According to SevenNet-l3i5 (machine-learned potential), Y3HfO (Pm-3m, no. 221) (remark: without LO-TO splitting) has a maximum zone-center phonon frequency (no LO-TO splitting) of 261 cm⁻¹.

According to SevenNet-l3i5 (machine-learned potential), Lu2Co2Al (Immm, no. 71) (remark: without LO-TO splitting) has a maximum zone-center phonon frequency (no LO-TO splitting) of 322 cm⁻¹.

At the DFT-r2SCAN level, Sc3SbO7 (C2221, no. 20) (remark: has imaginary modes; without LO-TO splitting) shows a maximum zone-center phonon frequency (no LO-TO splitting) of 880 cm⁻¹.

At the PET-OMat-S (machine-learned potential) level, ordered HgS0.75Se0.25 (Cm, no. 8) (remark: without LO-TO splitting) shows a maximum zone-center phonon frequency (no LO-TO splitting) of 255 cm⁻¹.

At the DFT-PBEsol level, MoNi2Zn (P4/mmm, no. 123) (remark: without LO-TO splitting) shows a maximum zone-center phonon frequency (no LO-TO splitting) of 270 cm⁻¹.

Measurements on unstrained YNbO4 (M fergusonite (monoclinic), C2/c) find a highest zone-centre phonon of 815 cm⁻¹ (powder, Raman-active modes only, Raman spectroscopy). At the DFT-PBEsol level, YNbO4 (I41/amd, no. 141) (fixed YVO4 cell) (remark: without LO-TO splitting) shows a maximum zone-center phonon frequency (no LO-TO splitting) of 974 cm⁻¹.

At the DFT-r2SCAN level, KNF6 (R-3m, no. 166) (remark: has imaginary modes; without LO-TO splitting) shows a maximum zone-center phonon frequency (no LO-TO splitting) of 707 cm⁻¹.

According to DFT-HSE06, LiRh2Ga (Fm-3m) (remark: without LO-TO splitting) has a maximum zone-center phonon frequency (no LO-TO splitting) of 448 cm⁻¹.